Computed values

RhSi3P3 in P21; r²SCAN (remark: signs depend on the cell's orientation); piezoelectric coefficient d14 -0.4 pC/N; piezoelectric coefficient d16 -0.1 pC/N; piezoelectric coefficient d21 0.4 pC/N; piezoelectric coefficient d22 0.0 pC/N; piezoelectric coefficient d23 -0.1 pC/N; piezoelectric coefficient d25 0.4 pC/N
SiSe2 in I-42d; r2SCAN+rVV10 and r2SCAN (remark: signs depend on the cell's orientation); piezoelectric coefficient d14 -0.3 pC/N; piezoelectric coefficient d36 8.0 pC/N
NaZn(CO3)(OH) in Pc; r²SCAN (remark: signs depend on the cell's orientation); piezoelectric coefficient d11 0.8 pC/N; piezoelectric coefficient d12 6.1 pC/N; piezoelectric coefficient d13 -6.6 pC/N; piezoelectric coefficient d15 10.1 pC/N; piezoelectric coefficient d24 -10.5 pC/N; piezoelectric coefficient d26 15.2 pC/N
CdSiAsP in Cc; r²SCAN (remark: signs depend on the cell's orientation); piezoelectric coefficient d11 -0.9 pC/N; piezoelectric coefficient d12 0.1 pC/N; piezoelectric coefficient d13 0.7 pC/N; piezoelectric coefficient d15 -3.1 pC/N; piezoelectric coefficient d24 3.2 pC/N; piezoelectric coefficient d26 0.4 pC/N
Ta9VO25 in I-4; r²SCAN (remark: signs depend on the cell's orientation); piezoelectric coefficient d14 1.3 pC/N; piezoelectric coefficient d15 -1.2 pC/N; piezoelectric coefficient d31 -0.4 pC/N; piezoelectric coefficient d36 1.0 pC/N
BaLaNiNbO6 in P1; r2SCAN+U and HSE06 (remark: signs depend on the cell's orientation); piezoelectric coefficient d21 1.5 pC/N; piezoelectric coefficient d22 6.3 pC/N; piezoelectric coefficient d23 -3.2 pC/N; piezoelectric coefficient d24 4.2 pC/N; piezoelectric coefficient d25 -1.2 pC/N; piezoelectric coefficient d26 -5.6 pC/N
CsSi(P2O7)F in P21; r²SCAN (remark: signs depend on the cell's orientation); piezoelectric coefficient d14 -1.2 pC/N; piezoelectric coefficient d16 -2.8 pC/N; piezoelectric coefficient d21 -1.4 pC/N; piezoelectric coefficient d22 1.6 pC/N; piezoelectric coefficient d23 -4.6 pC/N; piezoelectric coefficient d25 0.0 pC/N
AuGaS2 in Cc; r²SCAN (remark: signs depend on the cell's orientation); piezoelectric coefficient d11 -5.0 pC/N; piezoelectric coefficient d12 -6.2 pC/N; piezoelectric coefficient d13 5.4 pC/N; piezoelectric coefficient d15 -3.0 pC/N; piezoelectric coefficient d24 1.6 pC/N; piezoelectric coefficient d26 -7.3 pC/N
ZnGa2Se2S2 in P1; r²SCAN (remark: signs depend on the cell's orientation); piezoelectric coefficient d11 0.7 pC/N; piezoelectric coefficient d12 -0.2 pC/N; piezoelectric coefficient d13 -0.1 pC/N; piezoelectric coefficient d14 -1.7 pC/N; piezoelectric coefficient d15 0.5 pC/N; piezoelectric coefficient d16 -0.2 pC/N
NaYMgWO6 in P21; r²SCAN (remark: signs depend on the cell's orientation); piezoelectric coefficient d14 -0.1 pC/N; piezoelectric coefficient d16 4.8 pC/N; piezoelectric coefficient d21 1.9 pC/N; piezoelectric coefficient d22 0.7 pC/N; piezoelectric coefficient d23 0.9 pC/N; piezoelectric coefficient d25 -2.2 pC/N
half-Heusler LiZnSb; r²SCAN (remark: signs depend on the cell's orientation); piezoelectric coefficient d14 18.7 pC/N
GaPSeS3 in P1; r²SCAN (remark: signs depend on the cell's orientation); piezoelectric coefficient d21 1.1 pC/N; piezoelectric coefficient d22 1.7 pC/N; piezoelectric coefficient d23 -1.0 pC/N; piezoelectric coefficient d24 0.6 pC/N; piezoelectric coefficient d25 1.4 pC/N; piezoelectric coefficient d26 1.3 pC/N
BaRhSbO6 in P312; r2SCAN and HSE06 (remark: signs depend on the cell's orientation); piezoelectric coefficient d14 3.5 pC/N; piezoelectric coefficient d22 -3.1 pC/N
Sn4OF6 in P212121; r²SCAN (remark: signs depend on the cell's orientation); piezoelectric coefficient d14 -10.9 pC/N; piezoelectric coefficient d25 -3.3 pC/N; piezoelectric coefficient d36 -22.1 pC/N
Mg2Co3O8 in P63mc; r2SCAN+U and HSE06 (remark: signs depend on the cell's orientation); piezoelectric coefficient d15 4.2 pC/N; piezoelectric coefficient d31 0.8 pC/N; piezoelectric coefficient d33 -1.3 pC/N
CdGaSbSe in R3m; r2SCAN+rVV10 and r2SCAN (remark: signs depend on the cell's orientation); piezoelectric coefficient d15 -0.4 pC/N; piezoelectric coefficient d22 -0.3 pC/N; piezoelectric coefficient d31 0.1 pC/N; piezoelectric coefficient d33 -0.8 pC/N
Sb2TeS2 in R3m; r2SCAN+rVV10 and r2SCAN (remark: signs depend on the cell's orientation); piezoelectric coefficient d15 -134 pC/N; piezoelectric coefficient d22 88.3 pC/N; piezoelectric coefficient d31 1.5 pC/N; piezoelectric coefficient d33 -20.6 pC/N
TbAgTe2 in P-421m; r2SCAN+rVV10 and r2SCAN (remark: signs depend on the cell's orientation); piezoelectric coefficient d14 -4.0 pC/N; piezoelectric coefficient d36 -16.1 pC/N
Ba2S3 in I41md; r2SCAN+rVV10 and r2SCAN (remark: signs depend on the cell's orientation); piezoelectric coefficient d15 -52.2 pC/N; piezoelectric coefficient d31 -3.9 pC/N; piezoelectric coefficient d33 4.3 pC/N
Ni3FeSe4 in P-43m; r2SCAN+U and HSE06 (remark: signs depend on the cell's orientation); piezoelectric coefficient d11 1.6 pC/N; piezoelectric coefficient d12 -2.7 pC/N; piezoelectric coefficient d13 0.4 pC/N; piezoelectric coefficient d14 6.1 pC/N; piezoelectric coefficient d15 -2.6 pC/N; piezoelectric coefficient d16 7.3 pC/N
VMoO5 in Cm; r2SCAN+U and HSE06 (remark: signs depend on the cell's orientation); piezoelectric coefficient d11 2.1 pC/N; piezoelectric coefficient d12 1.4 pC/N; piezoelectric coefficient d13 5.5 pC/N; piezoelectric coefficient d15 -13.2 pC/N; piezoelectric coefficient d24 -1.2 pC/N; piezoelectric coefficient d26 26.0 pC/N
Al5As2PSe3 in Pmm2; r²SCAN (remark: signs depend on the cell's orientation); piezoelectric coefficient d15 2.4 pC/N; piezoelectric coefficient d24 5.0 pC/N; piezoelectric coefficient d31 0.4 pC/N; piezoelectric coefficient d32 0.6 pC/N; piezoelectric coefficient d33 -0.3 pC/N